Calculated properties

Q: What does DFT (r2SCAN) give for Ti₂AlB₆ (P6/mmm)?
A: The volume is 9 Å³ per atom.

Q: What does r2SCAN+rVV10 give for BaAgBiTe₃ (P2₁/m)?
A: The volume is 34 Å³ per atom.

Task: estimate the DFT (r2SCAN) result for BaZn2Al4 (Cmmm).
Answer: volume 20 Å³ per atom

Task: estimate the r2SCAN+rVV10 result for C₁₄H₁₃AgN₂O₁₀ (P1̄).
Answer: volume 9 Å³ per atom

Q: What does DFT (r2SCAN) give for Sc₆ReAs₂ (P6̄2m)?
A: The volume is 20 Å³ per atom.

Task: estimate the DFT (r2SCAN) result for Er₃B₅O₁₂ (Pmna).
Answer: volume 9 Å³ per atom

Task: estimate the DFT (r2SCAN) result for BaMgSn3 (I4mm).
Answer: volume 31 Å³ per atom

Q: What does DFT (LDA) give for In₅NP₃As (R3m)?
A: The volume is 23 Å³ per atom.

Task: estimate the DFT (r2SCAN) result for BeHg₄Se₅ (I4̄) ((100)-plane biaxial strain: +1.6%).
Answer: volume 27 Å³ per atom

Q: What does r2SCAN+U+rVV10 give for RbCaMnCl₅ (C2/c)?
A: The volume is 30 Å³ per atom.

Task: estimate the r2SCAN+rVV10 result for BaDyCuTe₃ (Cmcm).
Answer: volume 31 Å³ per atom

Q: What does MACE-MPA-0 (machine-learned potential) give for BaSnZr₂O₆ (Amm2)?
A: The volume is 15 Å³ per atom.